Simulation summary

Within r2SCAN, hexagonal Sc4SiN3 [P6_3/mmc, hexagonal] is found to have a cell volume of 210.7 Å³ and a number of atoms in the cell of 16.
Within r2SCAN, rhombohedral BeAl2SiC3 [R3m, rhombohedral] is found to have a cell volume (hexagonal axes) of 212.7 Å³, a number of formula units Z of 3 and a volume per atom of 10.13 Å³.
monoclinic Sc6As2PSe3 [C2/m, monoclinic] was studied in HSE06, where its cell volume (24 atoms) equals 477.0 Å³.
orthorhombic Sc3Se [Cmcm, orthorhombic] was studied in r2SCAN, where its cell volume equals 340.8 Å³ and its number of formula units Z equals 4.
Within WC, tetragonal Sr2ZnN2 [I4/mmm, tetragonal] is found to have a cell volume (10 atoms) of 185.8 Å³.
BaSF [C2/m] was studied in r2SCAN, where its cell volume equals 273.7 Å³ and its number of atoms in the cell equals 12.
Within MACE-MPA-0 (machine-learned potential), cubic Ag4CuIn [F-43m, cubic] is found to have a cell volume (24 atoms) of 469.0 Å³ and a volume per atom of 19.54 Å³.
Within r²SCAN+rVV10, triclinic Ce(H2PO2)3·H2O [P-1, triclinic] is found to have a cell volume (38 atoms) of 427.5 Å³.
Within PET-OMat-S (machine-learned potential), trigonal InGaPSb [P3m1, trigonal] is found to have a cell volume of 338.4 Å³ and a number of atoms in the cell of 12.
Within r2SCAN, Ti3CdC2 MAX phase is found to have a cell volume (Z = 2) of 160.1 Å³ and a volume per atom of 13.34 Å³.
monoclinic Ag2ScGaSe2Te2 [C2, monoclinic] was studied in r2SCAN, where its cell volume equals 465.7 Å³, its number of formula units Z equals 2 and its volume per atom equals 29.10 Å³.
Within PBE+D3, orthorhombic AlB5N6 [Amm2, orthorhombic] is found to have a cell volume (Z = 2) of 241.9 Å³.